{"formula": "FePdPtAg", "sg": "P4mm", "xc": "r2SCAN", "mean Fe Bader volume [Å^3]": 9.8, "mean Pd Bader volume [Å^3]": 16.7, "mean Pt Bader volume [Å^3]": 18.2, "mean Ag Bader volume [Å^3]": 15.7}
{"formula": "Pt5Zn2Sn", "sg": "Pbam", "xc": "r2SCAN", "mean Pt Bader volume [Å^3]": 17.8, "mean Zn Bader volume [Å^3]": 10.2, "mean Sn Bader volume [Å^3]": 14.0}
{"formula": "Th2CoB10", "sg": "Pbam", "xc": "r2SCAN", "mean Th Bader volume [Å^3]": 19.1, "mean Co Bader volume [Å^3]": 10.7, "mean B Bader volume [Å^3]": 8.3}
{"formula": "Ra3Sc2AmO9", "sg": "P-3m1", "xc": "r2SCAN", "mean Ra Bader volume [Å^3]": 25.1, "mean Sc Bader volume [Å^3]": 8.6, "mean Am Bader volume [Å^3]": 13.2, "mean O Bader volume [Å^3]": 13.8}
{"formula": "rock-salt NaCl", "sg": "Fm-3m", "xc": "r2SCAN", "mean Na Bader volume [Å^3]": 9.1, "mean Cl Bader volume [Å^3]": 35.0}
{"formula": "Li3YSe3", "sg": "R-3", "xc": "r2SCAN", "mean Li Bader volume [Å^3]": 3.8, "mean Y Bader volume [Å^3]": 15.2, "mean Se Bader volume [Å^3]": 42.4}
{"formula": "DyTiSi", "sg": "P4/nmm", "xc": "r2SCAN", "mean Dy Bader volume [Å^3]": 18.7, "mean Ti Bader volume [Å^3]": 13.5, "mean Si Bader volume [Å^3]": 29.3}
{"formula": "GaSiTe3", "sg": "P-31m", "xc": "r²SCAN+rVV10", "mean Ga Bader volume [Å^3]": 15.7, "mean Si Bader volume [Å^3]": 16.2, "mean Te Bader volume [Å^3]": 38.1}